| Compound | Space group | Method | Result |
|---|---|---|---|
| RhInSb (rhodium indium antimonide) | #216 | r²SCAN | unit cell volume 256.0 Å³; number of formula units Z 4 |
| SiC3 | P-4m2 | PBEsol | conventional cell volume 32.07 Å³; number of formula units Z 1; volume per atom 8.019 Å³ |
| SrAuP | Cmcm | r2SCAN+SOC | conventional cell volume (12 atoms) 276.1 Å³ |
| Ca2ZrPbO6 (calcium zirconium lead oxide) | #123 | PET-OMat-S (machine-learned potential) | unit cell volume 146.7 Å³; number of formula units Z 1 |